{"compound": "InZnAuHf", "space_group": "#216", "method": "PET-OMAD-S (machine-learned potential)", "lowest zone-center optical phonon frequency (negative if imaginary) [cm-1]": 93.10}
{"compound": "SbGaO3", "space_group": "#221", "method": "MACE-MPA-0 (machine-learned potential)", "lowest zone-center optical phonon frequency (negative if imaginary) [cm-1]": -260.6}
{"compound": "Si5Ge3Sn2", "space_group": "R3m", "system": "at 1 GPa", "method": "r²SCAN", "lowest zone-center optical phonon frequency (negative if imaginary) [cm-1]": 42.31}
{"compound": "Zr3AgZn2", "space_group": "P4/mmm", "method": "PBEsol", "lowest zone-center optical phonon frequency (negative if imaginary) [cm-1]": 78.91}
{"compound": "ZnAgCd", "space_group": "#187", "method": "PET-MAD-S 1.6 (machine-learned potential)", "lowest zone-center optical phonon frequency (negative if imaginary) [cm-1]": 23.35}
{"compound": "Mg3Te2Se", "space_group": "Immm", "method": "r²SCAN", "lowest zone-center optical phonon frequency (negative if imaginary) [cm-1]": 47.99}
{"compound": "LiCa2O2Br", "space_group": "#166", "method": "PBEsol", "lowest zone-center optical phonon frequency (negative if imaginary) [cm-1]": 70.67, "direction-averaged optical dielectric constant": 3.444, "zero-frequency electronic refractive index (directional average)": 1.856, "birefringence n_∥ − n_⊥ relative to the optic axis": -0.111}
{"compound": "SnCoCa", "space_group": "#129", "method": "r²SCAN", "lowest zone-center optical phonon frequency (negative if imaginary) [cm-1]": 78.37}
{"compound": "In2Zn2SrBa", "space_group": "#164", "method": "HSE06", "lowest zone-center optical phonon frequency (negative if imaginary) [cm-1]": 58.95}
{"compound": "Si3C", "space_group": "C2/m", "method": "PBEsol", "lowest zone-center optical phonon frequency (negative if imaginary) [cm-1]": -55.21}
{"compound": "AlSr3PO3", "space_group": "#194", "method": "r2SCAN+D4", "lowest zone-center optical phonon frequency (negative if imaginary) [cm-1]": -135.8, "direction-averaged optical dielectric constant": 4.951, "zero-frequency electronic refractive index (directional average)": 2.225}
{"compound": "ScYGe2O7", "space_group": "#5", "system": "ε_biax = -1.6% in the (001) plane", "method": "PBEsol", "lowest zone-center optical phonon frequency (negative if imaginary) [cm-1]": 55.70}
{"compound": "o-hafnium oxide", "space_group": "#29", "method": "PBEsol", "lowest zone-center optical phonon frequency (negative if imaginary) [cm-1]": 120.0}
{"compound": "Bi2ScNaO6", "space_group": "#146", "system": "ε_biax = -3% in the (0001) plane", "method": "PBEsol", "lowest zone-center optical phonon frequency (negative if imaginary) [cm-1]": 110.9}
{"compound": "La4Te3SeS3", "space_group": "#5", "method": "r²SCAN", "lowest zone-center optical phonon frequency (negative if imaginary) [cm-1]": 14.47, "direction-averaged optical dielectric constant": 6.613, "zero-frequency electronic refractive index (directional average)": 2.572}
{"compound": "L12 Ni3Pd", "space_group": "Pm-3m", "method": "r²SCAN", "lowest zone-center optical phonon frequency (negative if imaginary) [cm-1]": 164.9}
{"compound": "MoReS3Te", "space_group": "#156", "method": "rVV10", "lowest zone-center optical phonon frequency (negative if imaginary) [cm-1]": 23.09}
{"compound": "GaKGeSeS3", "space_group": "#1", "method": "r²SCAN", "lowest zone-center optical phonon frequency (negative if imaginary) [cm-1]": 54.52, "direction-averaged optical dielectric constant": 4.562, "zero-frequency electronic refractive index (directional average)": 2.136}
{"compound": "Sn2InFe3", "space_group": "#191", "method": "PBEsol", "remark": "not the ground state", "lowest zone-center optical phonon frequency (negative if imaginary) [cm-1]": 84.27}
{"compound": "Li2InGaO4", "space_group": "I-4", "system": "at 12 GPa", "method": "HSE06", "lowest zone-center optical phonon frequency (negative if imaginary) [cm-1]": 149.0}
{"compound": "ZnCd2MgSSe3", "space_group": "#6", "method": "r²SCAN", "lowest zone-center optical phonon frequency (negative if imaginary) [cm-1]": 33.63}
{"compound": "Sn3Ge2C", "space_group": "I-4m2", "system": "-1% uniaxial strain along [001]", "method": "HSE06", "lowest zone-center optical phonon frequency (negative if imaginary) [cm-1]": 52.02}
{"compound": "Ru4NbWTi2", "space_group": "#123", "method": "PBEsol", "lowest zone-center optical phonon frequency (negative if imaginary) [cm-1]": -43.58}
{"compound": "Sc4IrZn3", "space_group": "P4/mmm", "method": "PBEsol", "lowest zone-center optical phonon frequency (negative if imaginary) [cm-1]": 52.26, "e-ph resistivity at 300 K (I ∥ ab) [μΩ-cm]": 37.16, "phonon-limited resistivity along the c axis at 300 K [μΩ-cm]": 36.79, "electron-phonon coupling constant λ": 0.394, "electronic mean free path ℓ at 300 K [nm]": 3.980}